First-principles data

* Co2 Se3 Si1 (P21): r²SCAN+rVV10 E_form -0.29 eV per atom